r²SCAN gives YIr2 in P63/mmc an Y 4d partial density of states at the Fermi level per eV per Y atom of 0.20 and an Ir 5d partial density of states at the Fermi level per eV per Ir atom of 0.19.
r²SCAN predicts that RuRh6Pt5 in Immm, No. 71 has a Ru 4d partial density of states at the Fermi level per eV per Ru atom of 1.59, a Rh 4d partial density of states at the Fermi level per eV per Rh atom of 1.52 and a Pt 5d partial density of states at the Fermi level per eV per Pt atom of 1.12.
r²SCAN gives Ti3PdAl2C in Fd-3m a K_0 of 166 GPa.
r²SCAN predicts that BaZrN2 in P4/nmm, No. 129 (at 300 K) has a lattice thermal conductivity κ_L in the a direction of 5.7 W/mK, a lattice thermal conductivity along [010] of 5.7 W/mK and a LTC along the c-axis of 3.2 W/mK.
r²SCAN predicts that Mo2Co in I4/mcm has an optical reflectivity R at 450 nm of 59 %, an optical reflectivity R at 550 nm of 60 %, an optical reflectivity R at 633 nm of 62 % and an optical reflectivity R at 650 nm of 62 %.
HSE06 predicts that carbon incorporated on the phosphorus sublattice in AgIn3P2Te2 in P-4m2, No. 115 has a transition level ε(0/−) measured from the VBM of 0.05 eV and a transition level ε(0/−) measured down from the CBM of 0.68 eV.
r²SCAN predicts that V4Rh3Ir2 in C2/m, No. 12 has a V 3d partial density of states at the Fermi level per eV per V atom of 1.04, a Rh 4d partial density of states at the Fermi level per eV per Rh atom of 0.44 and an Ir 5d partial density of states at the Fermi level per eV per Ir atom of 0.37.
r²SCAN predicts that ScPt3Zn2 in P4/mmm has an ε_2^inter(0.5 eV) of 39, an ε_2^inter(0.75 eV) of 35, an ε_2^inter(1 eV) of 32, an ε_2^inter(1.25 eV) of 41, an ε_2^inter(1.5 eV) of 34 and an ε_2^inter(2 eV) of 22.